{"compound": "cubic aluminum antimonide", "space_group": "No. 216", "system": "-3.6% equibiaxial strain in (001)", "method": "r2SCAN", "lowest ω_opt(Γ) (< 0 if imaginary) [1/cm]": 325.7}
{"compound": "alpha-titanium", "method": "GFN1-xTB (tight binding)", "lowest ω_opt(Γ) (< 0 if imaginary) [1/cm]": 152.0}
{"compound": "Na3OCl", "space_group": "Pm-3m", "system": "+1.5% biaxial strain in the (001) plane", "method": "PBEsol", "lowest ω_opt(Γ) (< 0 if imaginary) [1/cm]": 61.67}
{"compound": "trigonal Co₂AlPb₂", "space_group": "No. 164", "method": "EAM (force field)", "lowest ω_opt(Γ) (< 0 if imaginary) [1/cm]": 53.79}
{"compound": "InTe", "space_group": "I4/mcm", "method": "PBE", "lowest ω_opt(Γ) (< 0 if imaginary) [1/cm]": -72.77}
{"compound": "trigonal GaAl₂P₂Sb", "space_group": "No. 156", "system": "+1% strain applied along the [0001] axis", "method": "PBEsol", "lowest ω_opt(Γ) (< 0 if imaginary) [1/cm]": 57.72}
{"compound": "rhombohedral AgNaCl₂", "space_group": "No. 166", "method": "PBEsol", "lowest ω_opt(Γ) (< 0 if imaginary) [1/cm]": 86.14}
{"compound": "CaF2", "space_group": "Fm-3m", "system": "-3% biaxial strain in the (001) plane", "method": "PBEsol", "lowest ω_opt(Γ) (< 0 if imaginary) [1/cm]": 279.4, "Tr(κ_L)/3 at 300 K [W/mK]": 13.20, "lattice thermal conductivity κ_⊥ (normal to c) at 300 K [W/mK]": 13.30, "lattice contribution to the c-axis thermal conductivity at 300 K [W/mK]": 12.97, "isotopically pure lattice thermal conductivity κ_pure at 300 K, averaged over x, y and z [W/mK]": 13.29, "lab value": "unstrained CaF2 (Fm-3m): thermal conductivity 9.7 W/(m K), thermal conductivity 10 W/(m K) (300 K); unstrained CaF2 (cubic, Fm-3m): thermal conductivity 10 W/(m K)"}